{"compound": "RhFe₅", "space_group": "C2/m, monoclinic", "method": "r²SCAN", "EFG tensor eigenvalue Vzz for Rh [×10²¹ V/m²]": 1.45, "EFG asymmetry (Rh)": 0.57}
{"compound": "NiSr₂Br₆", "space_group": "P2₁/c, monoclinic", "method": "r2SCAN+U+rVV10", "EFG tensor eigenvalue Vzz for Sr [×10²¹ V/m²]": -2.63, "EFG asymmetry (Sr)": 0.32, "Sr quadrupolar coupling constant CQ (absolute value) [MHz]": 19.4, "position of the highest-frequency peak in the strontium NQR spectrum [MHz]": 3.21, "EFG tensor eigenvalue Vzz for Ni [×10²¹ V/m²]": 2.84, "EFG asymmetry (Ni)": 0.96}
{"compound": "CrLuBa₂O₆", "space_group": "Fm3̄m, cubic", "method": "r2SCAN+U", "EFG tensor eigenvalue Vzz for Ba [×10²¹ V/m²]": -2.47, "EFG asymmetry (Ba)": 0.00, "Ba quadrupolar coupling constant CQ (absolute value) [MHz]": 14.1, "position of the highest-frequency peak in the barium NQR spectrum [MHz]": 7.05, "EFG tensor eigenvalue Vzz for Lu [×10²¹ V/m²]": -1.29, "EFG asymmetry (Lu)": 0.00}
{"compound": "Bi₂Pb₂KRb", "space_group": "Imm2, orthorhombic", "method": "r2SCAN+rVV10", "EFG tensor eigenvalue Vzz for Rb [×10²¹ V/m²]": -0.61, "EFG asymmetry (Rb)": 0.63, "Rb quadrupolar coupling constant CQ (absolute value) [MHz]": 1.97, "position of the highest-frequency peak in the rubidium NQR spectrum [MHz]": 1.05, "EFG tensor eigenvalue Vzz for K [×10²¹ V/m²]": 0.42, "EFG asymmetry (K)": 0.52}
{"compound": "C₁₀H₈Cl₂N₂OSV", "space_group": "P1̄, triclinic", "method": "r2SCAN+rVV10", "EFG tensor eigenvalue Vzz for V [×10²¹ V/m²]": 7.42, "EFG asymmetry (V)": 0.05, "V quadrupolar coupling constant CQ (absolute value) [MHz]": 9.32, "position of the highest-frequency peak in the vanadium NQR spectrum [MHz]": 2.00, "EFG tensor eigenvalue Vzz for O [×10²¹ V/m²]": -2.50, "EFG asymmetry (O)": 0.33}
{"compound": "Cu₂ScLaSi₂", "space_group": "P3̄m1, trigonal", "method": "r²SCAN", "EFG tensor eigenvalue Vzz for Si [×10²¹ V/m²]": 1.13, "EFG asymmetry (Si)": 0.00}
{"compound": "Np₂NiBaS₄", "space_group": "Cmcm, orthorhombic", "method": "r²SCAN", "EFG tensor eigenvalue Vzz for Ba [×10²¹ V/m²]": -5.22, "EFG asymmetry (Ba)": 0.99, "Ba quadrupolar coupling constant CQ (absolute value) [MHz]": 29.8, "position of the highest-frequency peak in the barium NQR spectrum [MHz]": 17.1, "EFG tensor eigenvalue Vzz for Ni [×10²¹ V/m²]": 2.35, "EFG asymmetry (Ni)": 0.07}
{"compound": "SrBaCs₂F₆", "space_group": "P2₁/c, monoclinic", "method": "r²SCAN", "EFG tensor eigenvalue Vzz for Cs [×10²¹ V/m²]": -4.35, "EFG asymmetry (Cs)": 0.22, "Cs quadrupolar coupling constant CQ (absolute value) [MHz]": 0.361, "position of the highest-frequency peak in the cesium NQR spectrum [MHz]": 0.077, "EFG tensor eigenvalue Vzz for Ba [×10²¹ V/m²]": 2.25, "EFG asymmetry (Ba)": 0.24}
{"compound": "Pd₂CaBa₂", "space_group": "Immm, orthorhombic", "method": "r²SCAN", "EFG tensor eigenvalue Vzz for Ba [×10²¹ V/m²]": -2.68, "EFG asymmetry (Ba)": 0.78, "Ba quadrupolar coupling constant CQ (absolute value) [MHz]": 15.3, "position of the highest-frequency peak in the barium NQR spectrum [MHz]": 8.39, "EFG tensor eigenvalue Vzz for Ca [×10²¹ V/m²]": 5.11, "EFG asymmetry (Ca)": 0.22}
{"compound": "Rh₃NbMg₂", "space_group": "P3̄m1, trigonal", "method": "r²SCAN", "EFG tensor eigenvalue Vzz for Mg [×10²¹ V/m²]": -0.14, "EFG asymmetry (Mg)": 0.00, "Mg quadrupolar coupling constant CQ (absolute value) [MHz]": 0.670, "position of the highest-frequency peak in the magnesium NQR spectrum [MHz]": 0.201, "EFG tensor eigenvalue Vzz for Nb [×10²¹ V/m²]": 2.30, "EFG asymmetry (Nb)": 0.00}
{"compound": "MnTl₃Na₃I₈", "space_group": "R3̄m, rhombohedral", "method": "r2SCAN+U+rVV10", "EFG tensor eigenvalue Vzz for Mn [×10²¹ V/m²]": 0.124, "EFG asymmetry (Mn)": 0.00, "Mn quadrupolar coupling constant CQ (absolute value) [MHz]": 0.992, "position of the highest-frequency peak in the manganese NQR spectrum [MHz]": 0.298}
{"compound": "CrYF₅", "space_group": "P2₁/c, monoclinic", "method": "r2SCAN+U", "EFG tensor eigenvalue Vzz for Y [×10²¹ V/m²]": -1.91, "EFG asymmetry (Y)": 0.65, "EFG tensor eigenvalue Vzz for Cr [×10²¹ V/m²]": 0.74, "EFG asymmetry (Cr)": 0.92, "Cr quadrupolar coupling constant CQ (absolute value) [MHz]": 2.67, "position of the highest-frequency peak in the chromium NQR spectrum [MHz]": 1.51}
{"compound": "AuPd₃La₂Sb₄", "space_group": "P4̄m2, tetragonal", "method": "r²SCAN", "EFG tensor eigenvalue Vzz for La [×10²¹ V/m²]": -0.97, "EFG asymmetry (La)": 0.49, "La quadrupolar coupling constant CQ (absolute value) [MHz]": 4.85, "position of the highest-frequency peak in the lanthanum NQR spectrum [MHz]": 1.01}
{"compound": "GaZnDy", "space_group": "P6₃/mmc, hexagonal", "method": "r²SCAN", "EFG tensor eigenvalue Vzz for Zn [×10²¹ V/m²]": 7.36, "EFG asymmetry (Zn)": 0.00, "Zn quadrupolar coupling constant CQ (absolute value) [MHz]": 21.7, "position of the highest-frequency peak in the zinc NQR spectrum [MHz]": 6.51, "EFG tensor eigenvalue Vzz for Ga [×10²¹ V/m²]": 4.28, "EFG asymmetry (Ga)": 0.00}
{"compound": "Ni₄Mg₈La", "space_group": "I4/mmm, tetragonal", "method": "r²SCAN", "EFG tensor eigenvalue Vzz for La [×10²¹ V/m²]": 6.23, "EFG asymmetry (La)": 0.00, "La quadrupolar coupling constant CQ (absolute value) [MHz]": 31.0, "position of the highest-frequency peak in the lanthanum NQR spectrum [MHz]": 6.65, "EFG tensor eigenvalue Vzz for Ni [×10²¹ V/m²]": -3.15, "EFG asymmetry (Ni)": 0.57}
{"compound": "In₂Rb₂Sb₂O", "space_group": "C2/m, monoclinic", "method": "r2SCAN+rVV10", "EFG tensor eigenvalue Vzz for Rb [×10²¹ V/m²]": -1.62, "EFG asymmetry (Rb)": 0.81, "Rb quadrupolar coupling constant CQ (absolute value) [MHz]": 5.23, "position of the highest-frequency peak in the rubidium NQR spectrum [MHz]": 2.89, "EFG tensor eigenvalue Vzz for In [×10²¹ V/m²]": 3.45, "EFG asymmetry (In)": 0.27}